We ran r2SCAN meta-GGA on Al₂Ca₈Si (Immm, No. 71) and found that its μ0M is 0.050 T and its spin polarization at the Fermi level is 24 %.
When the Ge(110) (Fd3̄m)/CuGaSe₂(110) (I4̄2d) heterointerface is calculated with r2SCAN+rVV10 with dielectric-dependent hybrid r2SCAN band edges, the valence band offset ΔEv (positive if lower in CuGaSe₂) is 0.83 eV. Experiment gives the interface of Ge with CuGaSe2 a valence band offset of 0.62 eV (in size, amorphous Ge on fractured CuGaSe2, staggered gaps, photoemission).